Calculated properties

monoclinic Ba3LaS4 (110) (P2/c, no. 13), 11.1 Å film; HSE06; theoretical electronic band gap 0.0 eV